{"compound": "AlInS₂", "space_group": "C2/m", "method": "PET-OMAD-S (machine-learned potential)", "unit cell volume [Å³]": 395.9, "number of formula units Z": 4, "volume per atom [Å³]": 24.74}
{"compound": "ZnAlRu₃Ta", "space_group": "I4/mmm", "method": "LDA", "unit cell volume [Å³]": 330.5, "number of formula units Z": 4}